Computed values

| formula | symmetry | theory | result |
|---|---|---|---|
| NbRuCoAl | Pmmm | DFT (r2SCAN) | cell volume (4 atoms) 55.99 Å³ |
| SnAu₂SbBi₂ | Cm, monoclinic | MACE-MPA-0 (machine-learned potential) | cell volume 337.7 Å³; number of atoms in the cell 12 |
| Mn₁₇Fe₁₃O₄₀ | P-1, triclinic | r2SCAN+U | cell volume 779.1 Å³; number of formula units Z 1; volume per atom 11.13 Å³ |
| La₆YCd | P-62c, hexagonal | DFT (r2SCAN) | cell volume 549.8 Å³; number of formula units Z 2 |
| Sc₂SiSe | R-3m, rhombohedral | DFT (PBEsol) | cell volume (hexagonal axes, 12 atoms) 237.2 Å³ |
| AgAuIn₂O₄ | P-6m2, hexagonal | MACE-MPA-0 (machine-learned potential) | cell volume 124.6 Å³; number of atoms in the cell 8 |
| YCoAlGa | Cmc2₁, orthorhombic | vdW-DF-cx | cell volume 273.3 Å³; number of atoms in the cell 16 |
| Tb₄Ni₃Rh | Pmm2, orthorhombic | DFT (r2SCAN) | cell volume (Z = 1) 161.4 Å³ |
| PbGeCl₂I₂ | P-1, triclinic | rVV10 | cell volume 409.5 Å³; number of formula units Z 2 |
| AuSi₂P₃ | Imm2, orthorhombic | vdW-DF-cx | cell volume (12 atoms) 233.7 Å³ |
| Ba₅Bi₂O₂ | P4/mmm, tetragonal | DFT (r2SCAN) | cell volume (Z = 1) 310.5 Å³; volume per atom 34.50 Å³ |
| Hf3TaC4 | Cmmm | DFT (PBEsol) | cell volume (16 atoms) 189.6 Å³; volume per atom 11.85 Å³ |